First-principles data

| Crystal | Space group | Functional | Density of states at the Fermi level [per eV per atom] |
|---|---|---|---|
| Mg4PtAu2 | R-3m | r2SCAN meta-GGA | 0.30 |
| Ba2CuGa3Al4 | P-4m2 | r2SCAN meta-GGA | 0.34 |